Crystal, Space group, Method, Remark, Result
Al2CrVO6, R3, r2SCAN+U, -, magnetic moment per formula unit 5.0 μB
UNBr, Pmmn, r2SCAN+rVV10, -, total spin moment 0.00 μB/formula unit
Pa2BrCl8, C2/m, r2SCAN+rVV10, -, total magnetic moment 1.00 μB per formula unit
SnBrF3, P4/nmm, rev-vdW-DF2, -, magnetic moment 0.00 μB per formula unit
Sc3CoIn2, P4/mmm, r²SCAN, -, magnetic moment per formula unit 0.47 μB
NaCd4O4, I4/m, PBEsol, -, net moment per formula unit 0.00 μB
RbLiMoO4, P213, r²SCAN, -, magnetic moment 0.00 μB per formula unit
Sc3AlO, Pm-3m, r2SCAN+rVV10, -, magnetic moment per formula unit 0.00 μB
La3Mg4Cu2, P-62m, PBE, -, total magnetic moment 0.00 μB per formula unit
2H delafossite CuCoO2, -, r2SCAN+U, -, net magnetic moment 0.00 μB/formula unit
VHf2S3Se3, P3m1, rVV10+SOC, another spin order may be lower, magnetic moment 1.05 μB/formula unit
K2H4CoTe2O10, P-1, N12, another spin order may be lower, magnetic moment 1.00 μB per formula unit
orthorhombic BaSiO3, -, r²SCAN, -, total magnetic moment 0.00 μB per formula unit
MnFe2GaO4(OH)4, P21, r²SCAN, -, magnetic moment 0.00 μB/formula unit
Ag5Br5F2, C2/m, r²SCAN, -, total spin moment 0.00 μB/formula unit
Rb4CoSi2O7, P-1, r2SCAN+U, -, total spin moment 3.00 μB/formula unit
TiTa4Fe5, P4/mmm, r²SCAN, -, net moment per formula unit 3.99 μB
HfNbTi2O8, Cmm2, MS2, another spin order may be lower, magnetic moment 1.01 μB/formula unit
PtRuF6, P312, r²SCAN, -, net magnetic moment 0.00 μB per formula unit
BaVTeO6, P-31c, r2SCANh, -, magnetic moment 0.00 μB/formula unit
pyrochlore Y2Ti2O7, Fd-3m, PBEsol, -, net moment per formula unit 0.00 μB
Sc5Rh3, P63/mcm, r²SCAN, the magnetic order is undecided, net magnetic moment 0.00 μB/formula unit
Mg15BeSi16As32, P-4, r2SCANh, -, total magnetic moment 0.00 μB/formula unit
Tc2Os7C, P-6m2, r²SCAN, -, magnetic moment per formula unit 0.00 μB